* hexagonal close-packed Ge: MACE-MPA-0 (machine-learned potential) conventional cell volume 39.12 Å³, number of atoms in the cell 2, volume per atom 19.56 Å³
* orthorhombic PtSi [Pnma]: SevenNet-l3i5 (machine-learned potential) conventional cell volume 123.1 Å³, number of formula units Z 4
* CoPtNi2Si4 [Pm, monoclinic]: GFN1-xTB (tight binding) (remark: doubtful: it relaxed to a cell whose proportions differ from the given one's by over 8%) conventional cell volume (8 atoms) 111.5 Å³
* GePb4C5 [R3m, rhombohedral]: rev-vdW-DF2 conventional cell volume (hexagonal axes, Z = 3) 601.3 Å³
* HfZr2Ti3Nb3Pd3 [Cmm2]: r²SCAN+rVV10 conventional cell volume 422.8 Å³, number of atoms in the cell 24
* Rb2CuVCl6 [P-3m1]: r²SCAN+U+rVV10 conventional cell volume (Z = 1) 243.2 Å³, volume per atom 24.32 Å³
* triclinic Sr2V2O7: HSE06 conventional cell volume 653.4 Å³, number of atoms in the cell 44
* Cd3S2Te [P63mc, hexagonal]: PBEsol+D3(BJ) conventional cell volume (Z = 2) 326.4 Å³
* Ga3AlN4 [Cm, monoclinic]: LDA conventional cell volume 174.3 Å³, number of formula units Z 2
* MgB4 [Pnma, orthorhombic]: r²SCAN+D4 conventional cell volume 176.0 Å³, number of atoms in the cell 20
* Pd3Cu3Sn2 [Pmm2, orthorhombic]: MACE-MPA-0 (machine-learned potential) conventional cell volume 124.4 Å³, number of formula units Z 1
* SnGe2Br4 [P-3m1, trigonal]: r²SCAN+rVV10 conventional cell volume 220.7 Å³, number of formula units Z 1